DFT results

Mg$_{2}$MoO$_{4}$ in #91, 600 K | r2SCAN+U | median free path (heat carriers): 40 nm | median speed (heat carriers): 3.7 km/s | median lifetime (heat carriers): 9.1 ps
Y8InSn5 in I-4 | r²SCAN | nearest neighbours (Y–Sn): 3.09 Å | nearest neighbours (Y–In): 3.10 Å
AgTeF$_{6}$ in #225 | r2SCAN+SOC (remark: doubtful: it includes the strain energy of another functional's geometry) | formation energy: -1.9 eV/atom
InGa$_{3}$N$_{4}$(010) [wurtzite (11-20)] on top of AlInAs$_{2}$(100) [zincblende (110)] | r2SCAN+rVV10 | work of separation: 1.50 J/m² | shortest distance across: 1.83 Å | interface dipole: -0.314 eV
La$_{2}$In$_{8}$Sn in #123, 119Sn Mössbauer spectrum | r²SCAN | isomer shift against CaSnO3 or SnO2 (Sn): 2.68 mm/s | quadrupole splitting (Sn): -0.84 mm/s | field gradient Vzz (Sn): 10.1 ×10²¹ V/m² | field gradient's asymmetry (Sn): 0.00
RbAlSi in P-6m2 | HSE | calculated band gap: 0.8 eV
Ta$_{2}$Te$_{3}$(20$\bar{1}$) on top of La$_{10}$Si$_{8}$O$_{3}$(10$\bar{1}$0) | r2SCAN+rVV10 | work of separation: 1.12 J/m² | shortest distance across: 2.96 Å | contact potential: 2.46 eV
BaMn2PN in Cmcm | r²SCAN | net magnetic moment: 0.0 μB/atom
Au2HgSnS3Te in Cm | rev-vdW-DF2 | formation energy: -0.1 eV/atom
CuMg(SeO4)2 in P21/c | r2SCAN+U | mean spins with what they induce (Cu): 1 μB
PbHg$_{2}$ZnTe$_{4}$ in #82 | vdW-DF-C09 | formation energy: -0.1 eV/atom
CdSO4·H2O in P21/c, No. 14, Li at an interstitial site, in the growth that favours it most | r2SCAN with HSE06 band edges (remark: further charges may be stable) | formation energy with Fermi level in mid gap: 0.70 eV